First-principles data

## monoclinic Hg3SiF6 in C2/m, no. 12
HSE06 results
theoretical min. direct gap: 3.12 eV

## Cs3RbS in Pm-3m
r2SCAN+rVV10 results
mean atomic volume: 67.6 Å³/atom

## cubic ZnPtGe in F-43m, no. 216
r2SCAN results
mass density: 10.67 g/cm3
E_hull (compound itself excluded from the hull): 29 meV/atom
atomisation energy per atom: 4.06 eV/atom
D(EF): 0.40 per eV per atom

## trigonal MoHfC in P3m1, no. 156
PET-MAD-S 1.6 (machine-learned potential) results
formation energy from the elements: -0.53 eV/atom

## trigonal MoAs2Te2 in P3m1, no. 156
r2SCAN+D4 results
formation energy from the elements: -0.18 eV/atom

## NaZnSb in P4/nmm
r2SCAN results
near-Fermi-level density of states (DOS, window half-width ≈ 0.2 eV): 0.065 states/eV per atom

## cubic BeFe6As in Fm-3m, no. 225
r2SCAN results
mass density: 7.44 g/cm3
E_hull (compound itself excluded from the hull): 61 meV/atom
atomisation energy per atom: 4.35 eV/atom
D(EF): 0.41 per eV per atom

## B1 NaCl, pressure: 8 GPa
PBEsol results
electron effective mass m*: 0.37 m_e